LaNiCuGaSn (P4/nmm) by r²SCAN -> number of electrons in occupied 3d states per Cu atom 9.7, centre of gravity of the occupied Cu 3d states with respect to the Fermi energy -3.07 eV, number of electrons in occupied 4s states per Ga atom 1.2, centre of gravity of the occupied Ga 4s states with respect to the Fermi energy -6.39 eV, number of electrons in occupied 4p states per Ga atom 2.2, centre of gravity of the occupied Ga 4p states with respect to the Fermi energy -2.71 eV
La$_{12}$MgFe$_{6}$ (Im$\bar{3}$) by r²SCAN -> EFG tensor eigenvalue V$_{zz}$ for La -11.1 ×10²¹ V/m², La-site field-gradient asymmetry parameter 0.17, absolute value of eQV_zz/h at the lanthanum nucleus 55.3 MHz, highest La NQR frequency 11.8 MHz, EFG tensor eigenvalue V$_{zz}$ for Mg -0.17 ×10²¹ V/m², Mg-site field-gradient asymmetry parameter 0.26
cubic TlBr(110) on cubic TiPtSn(110) by r²SCAN+rVV10 -> work of separation W$_{sep}$ 1.09 J/m2, closest atomic contact across the interface 2.49 Å, interface dipole potential step ΔV -0.459 eV
Ta4NbC4 (I4/m) by the Boltzmann equation for a metal (r²SCAN, scaled by Ziman's formula, with PBEsol's spin-orbit correction) -> r2SCAN Ziman electron-phonon resistivity at 77 K, SOC-corrected where applicable 5.12 μΩ·cm
Sr$_{4}$InGa$_{3}$ (Pmm2) by r²SCAN -> NN Ga–Ga separation 2.60 Å, first-neighbor distance r(In–Ga) 2.78 Å, first-neighbor distance r(Sr–Ga) 3.34 Å, first-neighbor distance r(Sr–In) 3.44 Å
Na$_{2}$Zn$_{2}$SiS$_{5}$ (P2$_{1}$) by r²SCAN -> mean atomic volume 21.7 Å³ per atom
BaGaF$_{5}$ (C2/c) by r²SCAN -> average QTAIM charge of Ba 1.76 e, average QTAIM charge of Ga 2.20 e, average QTAIM charge of F -0.79 e
CsNpSbO$_{6}$ (Imma) by r²SCAN+U -> EFG tensor eigenvalue V$_{zz}$ for Cs 1.62 ×10²¹ V/m², Cs-site field-gradient asymmetry parameter 0.36, absolute value of eQV_zz/h at the cesium nucleus 0.135 MHz, highest Cs NQR frequency 0.028 MHz, EFG tensor eigenvalue V$_{zz}$ for Sb -5.73 ×10²¹ V/m², Sb-site field-gradient asymmetry parameter 0.08
Co$_{2}$Ni$_{2}$In$_{2}$BiSb (Pm) by r²SCAN -> length of lattice vector a 5.170 Å, b lattice parameter 3.921 Å, cell length c 6.870 Å, mass density 9.487 g/cm3, average nearest-neighbour interatomic distance 2.567 Å, lattice angle β of the conventional cell 90.05 degrees
Mg$_{2}$CrWO$_{6}$ (P2$_{1}$/c) by r²SCAN+U shifted to the HSE06 gap -> calculated optical absorption onset relative to E$_{g}$ 0.45 eV, direct absorption onset at α = 10 μm⁻¹ 2.67 eV, direct-transition absorption coefficient α(589 nm) 3.5 per μm, theoretical maximum power conversion efficiency of a 0.5 μm thick solar cell from direct absorption 18.6 %
Mn$_{2}$Co$_{4}$GaSi (R$\bar{3}$m), (11$\bar{2}$0)-oriented surface, Mn$_{2}$Co$_{4}$GaSi-terminated, with Mn$_{2}$Co$_{4}$GaSi beneath by r²SCAN -> mean of the two principal surface stresses (tension positive) 0.9 N/m
amorphous Hf-Mg-La-O (cation ratio Hf:Mg:La = 55:40:5) by r²SCAN+rVV10 (remark: a learned potential made the glass) -> minimum thermal conductivity at 300 K (Cahill-Pohl model) 0.95 W/m-K, κ$_{min}$ (Cahill-Pohl, high-T limit) 1.1 W/m-K, longitudinal wave velocity 4.97 km s⁻¹, shear wave velocity 2.61 km s⁻¹